DFT results

CsInSe₂ in C2/c by RS-DDH → calculated band gap 3.60 eV; vs experiment: CsInSe2 (phase not stated): band gap 2.81 eV
SrInBi₄ in Cmcm by r2SCAN+rVV10 → permittivity at 633 nm (ε1) -16, permittivity at 633 nm (ε2) 19
Ag2TiTe3O12 in C2/m by DFT (r2SCAN) → shear modulus 82.6 GPa, Young's modulus 205 GPa, Poisson ratio 0.24, density 5.35 g/cm³, hydrostatic bulk modulus 132 GPa, universal anisotropy index 0.21
NaLi₂Ba₃H₉ in P3̄m1 by DFT (r2SCAN) → energy above hull 9 meV/atom, cohesive energy 2.67 eV/atom, density 3.75 g/cm³
Pb₃Fe₂(PO₄)₄ in P2₁/c by r2SCAN+U → mean spins with what they induce (Fe) 5 μB
β-Ca₃Al₂N₄ by DFT (r2SCAN) → rms displacement at 298 K (N, a) 0.072 Å, rms displacement at 298 K (N, b) 0.070 Å, rms displacement at 298 K (N, c) 0.078 Å
CoZnAs in P4/nmm by DFT (r2SCAN) → interband ε2 (0.5 eV) 55, interband ε2 (0.75 eV) 26, interband ε2 (1 eV) 14, interband ε2 (1.25 eV) 12, interband ε2 (1.5 eV) 10, interband ε2 (2 eV) 12
β-Si3N4 in P63/m, interstitial H next to interstitial O by DFT (r2SCAN) (remark: the host may rearrange around H_i–O_i(-1)) → metastable transition level above valence band (0/-1) 0.73 eV
TbMoO₄F in P2₁/c by DFT (r2SCAN) (remark: 4f levels left out) → gap slope with pressure 5.0 meV/GPa, calculated gap slope with log volume -0.46 eV, calculated least direct gap slope with log volume -0.46 eV, hydrostatic bulk modulus 91.6 GPa
GaAl3Sb4 in P-43m by HSEsol → calculated band gap 1.09 eV
NiSnF₆ in C2/m by r2SCAN+U → electrons per atom (filled shells, Ni 3d) 8.1, band centre from the valence band top (filled shells, Ni 3d) -1.34 eV, electrons per atom (filled shells, Sn 5s) 0.5, band centre from the valence band top (filled shells, Sn 5s) -6.90 eV, electrons per atom (filled shells, Sn 5p) 0.6, band centre from the valence band top (filled shells, Sn 5p) -4.24 eV
BaScMgBi₂ in I4̄m2 by r2SCAN+rVV10 → field gradient Vzz (Ba) -2.56 ×10²¹ V/m², field gradient's asymmetry (Ba) 0.05, quadrupole coupling size (Ba) 14.6 MHz, highest NQR line (Ba) 7.29 MHz, field gradient Vzz (Sc) 0.32 ×10²¹ V/m², field gradient's asymmetry (Sc) 0.28
Ru₂Ga in I4/mmm by DFT (r2SCAN) → states at the Fermi level per eV per atom of its element (Ru 4d) 0.87, states at the Fermi level per eV per atom of its element (Ga 4s) 0.017, states at the Fermi level per eV per atom of its element (Ga 4p) 0.092
YCu₆In₆ in Immm by DFT (r2SCAN) → states at the Fermi level per eV per atom of its element (Y 4d) 0.53, states at the Fermi level per eV per atom of its element (Cu 3d) 0.062, states at the Fermi level per eV per atom of its element (In 5s) 0.046, states at the Fermi level per eV per atom of its element (In 5p) 0.22
BiHgO3 in R3 by G0W0@r2SCAN → calculated band gap by G0W0 1.61 eV
LaPd₄Zn in Cmmm by PET-OMat-S (machine-learned potential) (remark: without LO-TO splitting) → top optical phonon 243 cm-1
CuTi₂Te₄ in I4₁/amd, Cr-for-Cu substitution, substitution level 1/4 by DFT (r2SCAN) → lattice constant a 8.087 Å, lattice constant c 11.44 Å, mean distance from the doped site to its 4 nearest neighbours 2.639 Å, change in volume per atom 1.972 %
Ca₃Pt₈In in R3m by DFT (r2SCAN) → calculated band gap 0.00 eV
Ag₉Zn₂In in P4/mmm by DFT (r2SCAN) → electrons per atom (filled shells, Ag 4d) 9.9, band centre from the Fermi level (filled shells, Ag 4d) -5.05 eV, electrons per atom (filled shells, Zn 3d) 10, band centre from the Fermi level (filled shells, Zn 3d) -7.68 eV, electrons per atom (filled shells, In 5s) 1.4, band centre from the Fermi level (filled shells, In 5s) -5.91 eV
LiSrPO4 in P61 by DFT (r2SCAN) → volume 12.7 Å³/atom
C₁₀H₁₀N₈Ni in P1̄ by r2SCAN+rVV10 → mean Bader basin volume (Ni) 8.9 Å³, mean Bader basin volume (C) 11.3 Å³, mean Bader basin volume (N) 13.2 Å³, mean Bader basin volume (H) 6.2 Å³
Ba₂Pd₅Bi₃ in Ibam by r2SCAN+rVV10 → mean Bader basin volume (Ba) 26.3 Å³, mean Bader basin volume (Pd) 22.8 Å³, mean Bader basin volume (Bi) 26.7 Å³
NbFeAl in Imma by DFT (r2SCAN) → elastic constant (C44) 119 GPa, elastic constant (C55) 98.6 GPa, elastic constant (C66) 96.9 GPa
cubic GaAs(110)/tetragonal InGaP₂(112) [zincblende (110)], fit 2 by hybrid DFT (HSE06) (remark: not checked against measurements) → valence offset (film less substrate) 0.37 eV, conduction offset (film less substrate) -0.09 eV; vs experiment: the interface of GaAs with Ga0.5In0.5P: valence band offset 0.3 eV (GaAs's edge is the higher, lattice-matched), conduction band offset 108 meV (Ga0.5In0.5P's edge is the higher, composition x about 0.5, internal photoemission)